DFT (PBEsol) predicts that Mg₃S₂Se (No. 146) has a unit cell volume (hexagonal axes) of 851.5 Å³, a number of formula units Z of 6 and a volume per atom of 23.65 Å³.
DFT (r2SCAN) predicts that Rh₂Si₃Bi (No. 6) has a unit cell volume (72 atoms) of 1292 Å³.
DFT (PBE) gives KTiH₅ (No. 85) a unit cell volume (Z = 2) of 132.9 Å³.
DFT (PBEsol) gives Y₃Sc₃RhSi₂ (No. 189) a unit cell volume (9 atoms) of 195.9 Å³.
DFT (r2SCAN) gives CaNi₂O₄ (No. 63) a unit cell volume (28 atoms) of 274.7 Å³.
r2SCAN+rVV10 gives orthorhombic SiP (Cmc21) a unit cell volume of 997.4 Å³, a number of atoms in the cell of 48 and a volume per atom of 20.78 Å³.
PET-OMat-S (machine-learned potential) gives ruthenium monoboride (No. 71) a unit cell volume of 82.77 Å³, a number of formula units Z of 4 and a volume per atom of 10.35 Å³.
DFT (PBEsol) gives In₂Ga₃AlN₆ (No. 156) a unit cell volume of 150.4 Å³ and a number of atoms in the cell of 12.